Computed values

H₆KMg₂Na in #51 was studied in DFT-PBEsol, where its net magnetic moment μ equals 0.00 Bohr magnetons per atom.